Within DFT-r2SCAN, tetragonal Al₂RhV [P4/mmm] is found to have a unit cell volume of 56.12 Å³ and a number of formula units Z of 1.
Within PET-OMat-S (machine-learned potential), tetragonal ZrCo₂Si₂ [I4/mmm] is found to have a unit cell volume (10 atoms) of 135.6 Å³.
Within DFT-r2SCAN, C40 titanium disilicide is found to have a unit cell volume of 125.8 Å³ and a number of formula units Z of 3.
tetragonal SiGeO₄ [I4₁/a] was studied in r²SCAN+D3(BJ), where its unit cell volume (24 atoms) equals 262.7 Å³ and its volume per atom equals 10.94 Å³.
monoclinic Zn₈Au₃ [C2/m] was studied in DFT-r2SCAN, where its unit cell volume (Z = 2) equals 326.5 Å³ and its volume per atom equals 14.84 Å³.
NbCo2B2 [Fmmm] was studied in DFT-r2SCAN, where its unit cell volume (Z = 4) equals 190.9 Å³.
hexagonal AuSrAs [P6₃/mmc] was studied in PET-OMat-S (machine-learned potential), where its unit cell volume equals 153.0 Å³, its number of atoms in the cell equals 6 and its volume per atom equals 25.50 Å³.
monoclinic InAg₂ [Cm] was studied in DFT-r2SCAN, where its unit cell volume (Z = 4) equals 229.2 Å³.
Within PET-MAD-S 1.6 (machine-learned potential), rhombohedral Sc₄S [R3̄m] is found to have a unit cell volume (hexagonal axes, 15 atoms) of 342.0 Å³ and a volume per atom of 22.80 Å³.
Within DFT-HSE06, AgCuGeSe3 [Cc] is found to have a unit cell volume of 571.2 Å³ and a number of atoms in the cell of 24.
RuIr3 [P63/mmc] was studied in DFT-r2SCAN, where its unit cell volume equals 112.4 Å³ and its number of formula units Z equals 2.
monoclinic C₇H₅Cl₃O [P2₁/c] was studied in r²SCAN+rVV10, where its unit cell volume (Z = 4) equals 793.0 Å³.
Within DFT-r2SCAN, CsCl-type nickel monoaluminide is found to have a unit cell volume of 23.40 Å³ and a number of atoms in the cell of 2.
Within DFT-r2SCAN, trigonal Hg₆Se₅Te [P3̄m1] is found to have a unit cell volume (12 atoms) of 294.2 Å³.
Within DFT-PBEsol, orthorhombic Al₄NiRu₃ [Pmmm] is found to have a unit cell volume (Z = 1) of 102.8 Å³.
Within DFT-r2SCAN, rhombohedral VMg₃O₆ [R3̄] is found to have a unit cell volume (hexagonal axes) of 623.4 Å³, a number of atoms in the cell of 60 and a volume per atom of 10.39 Å³.
Within DFT-r2SCAN, Mo2WO9 [P-3m1] is found to have a unit cell volume of 163.6 Å³ and a number of atoms in the cell of 12.
Within DFT-r2SCAN, TlBa3RhO6 [R-3c] is found to have a unit cell volume (hexagonal axes, Z = 6) of 1069 Å³.
monoclinic C₆H₈O₅ [P2/c] was studied in r²SCAN+D3(BJ), where its unit cell volume equals 616.5 Å³ and its number of atoms in the cell equals 76.
Within DFT-r2SCAN, rhombohedral Ga₆In₁₂Mg [R3̄] is found to have a unit cell volume (hexagonal axes, 57 atoms) of 1418 Å³.
orthorhombic Mo₂WN₆ [Cmcm] was studied in DFT-r2SCAN, where its unit cell volume (Z = 4) equals 340.9 Å³.
Within DFT-r2SCAN, CaCr4C4 [I4/m] is found to have a unit cell volume of 194.2 Å³ and a number of atoms in the cell of 18.
monoclinic Sn₂CaCs₂S₄ [C2/m] was studied in r²SCAN+rVV10, where its unit cell volume (18 atoms) equals 551.2 Å³.
Within DFT-r2SCAN, La6PdZn5 [Cmmm] is found to have a unit cell volume of 627.8 Å³ and a number of atoms in the cell of 24.
Within DFT-r2SCAN, tetragonal Co₄MnY [I4̄m2] is found to have a unit cell volume (Z = 2) of 167.6 Å³.
rhombohedral Ti₃Ta₂Ge [R3̄m] was studied in r²SCAN+SOC, where its unit cell volume (hexagonal axes) equals 299.3 Å³, its number of atoms in the cell equals 18 and its volume per atom equals 16.63 Å³.
Within MACE-MPA-0 (machine-learned potential), Co2RhAg2Al5 [Amm2] (remark: doubtful: it relaxed to a cell whose proportions differ from the given one's by over 8%) is found to have a unit cell volume of 284.6 Å³, a number of formula units Z of 2 and a volume per atom of 14.23 Å³.
Within DFT-PBEsol, InPtAgGa [F-43m] is found to have a unit cell volume (Z = 4) of 275.9 Å³.
monoclinic Pt₅Co₂Mn₃ [P2/m] was studied in DFT-PBE, where its unit cell volume equals 142.8 Å³ and its number of atoms in the cell equals 10.
Within r²SCAN+rVV10, cubic BiMo₃ [Pm3̄n] is found to have a unit cell volume (8 atoms) of 137.1 Å³.
orthorhombic CdZnTi₈ [Cmmm] was studied in DFT-r2SCAN, where its unit cell volume equals 343.7 Å³ and its number of atoms in the cell equals 20.
chalcopyrite silver aluminum disulfide was studied in PET-OMAD-S (machine-learned potential), where its unit cell volume equals 331.1 Å³ and its number of atoms in the cell equals 16.